DFT results

tetragonal LaBiAl2O6 [I-42m] by r²SCAN+D3(BJ) → conventional cell volume 214.1 Å³, number of atoms in the cell 20, volume per atom 10.71 Å³
cubic BaSb3 [Pm-3m] by r²SCAN+rVV10 → conventional cell volume 121.5 Å³, number of atoms in the cell 4, volume per atom 30.37 Å³
tetragonal Pd3FeZn2 [P4/mmm] by GGA-PBEsol → conventional cell volume 81.40 Å³, number of atoms in the cell 6
rhombohedral Na5PbSb [R3m] by r²SCAN → conventional cell volume (hexagonal axes, Z = 3) 575.6 Å³
monoclinic Na4Eu2SiAs4 [Cc] by PBE+U → conventional cell volume 1177 Å³, number of atoms in the cell 44
rock-salt ThN [Fm-3m] by vdW-DF2 → conventional cell volume (8 atoms) 148.2 Å³
YRe2Ga2C [P4/mmm] by HISS → conventional cell volume 92.58 Å³, number of atoms in the cell 6, volume per atom 15.43 Å³
D019 MgCd3 [P63/mmc] by GGA-PBE → conventional cell volume 175.5 Å³, number of formula units Z 2
PbZrO3 [R-3c] by GGA-PBEsol → conventional cell volume (hexagonal axes) 419.1 Å³, number of atoms in the cell 30, volume per atom 13.97 Å³
cubic MgPtAgIn [F-43m] by DFT-LDA → conventional cell volume (16 atoms) 267.9 Å³
tetragonal Ag2InGaTe4 [I-4] by r²SCAN → conventional cell volume 518.1 Å³, number of formula units Z 2
tetragonal Na2SrBiH [P4/mmm] by r²SCAN+rVV10 → conventional cell volume (Z = 1) 122.0 Å³, volume per atom 24.40 Å³
TaReSi4 [P4/mmm] by r²SCAN → conventional cell volume 81.84 Å³, number of atoms in the cell 6
rhombohedral Ba2BiSbO6 by GGA-PBE → conventional cell volume (hexagonal axes) 484.4 Å³, number of atoms in the cell 30
rhombohedral Al7P2As3Sb2 [R3m] by r²SCAN+rVV10 → conventional cell volume (hexagonal axes, 42 atoms) 998.7 Å³
Ta3B4 [Immm] by r²SCAN → conventional cell volume 144.5 Å³, number of formula units Z 2
monoclinic Ba2Cr3CoAs4 [C2/m] by r²SCAN → conventional cell volume (40 atoms) 960.8 Å³
Hf2Pd [I4/mmm] by GGA-PBE → conventional cell volume 117.7 Å³, number of atoms in the cell 6
Na5Li3Nb8O24 [R3] by r²SCAN → conventional cell volume (hexagonal axes) 1390 Å³, number of formula units Z 3
HfSiO4 [P-6m2] by r²SCAN → conventional cell volume 273.8 Å³, number of atoms in the cell 12, volume per atom 22.82 Å³
rhombohedral La3Se4 [R-3m] by optB88-vdW → conventional cell volume (hexagonal axes) 664.7 Å³, number of formula units Z 3, volume per atom 31.65 Å³
cubic Mg3La [Pm-3m] by PET-OMAD-S (machine-learned potential) → conventional cell volume 110.1 Å³, number of formula units Z 1
CsCl-type PbS by r²SCAN → conventional cell volume 48.10 Å³, number of formula units Z 1
SrGeCl6 [Fm-3m] by GGA-PBEsol → conventional cell volume (32 atoms) 1086 Å³
Li5AlF8 [P63mc] by r²SCAN → conventional cell volume (28 atoms) 259.8 Å³
tetragonal Cs2BeMn2Te4 [P42/nnm] by r²SCAN+rVV10 → conventional cell volume (Z = 2) 610.6 Å³, volume per atom 33.92 Å³
triclinic Al3SiCP2N [P1] by r²SCAN → conventional cell volume (16 atoms) 236.5 Å³
monoclinic PtPdSi [Pm] by MACE-MPA-0 (machine-learned potential) → conventional cell volume (Z = 3) 131.8 Å³
tetragonal U2NiC2 [I4/mmm] by r²SCAN → conventional cell volume 145.8 Å³, number of atoms in the cell 10
monoclinic Ba2PaN3 [C2/m] by r²SCAN → conventional cell volume 467.0 Å³, number of atoms in the cell 24
FeCoNi2Ge2 [P-3m1] by r²SCAN → conventional cell volume (6 atoms) 71.22 Å³, volume per atom 11.87 Å³
In2PI [P-6m2] by rev-vdW-DF2 → conventional cell volume (Z = 2) 304.0 Å³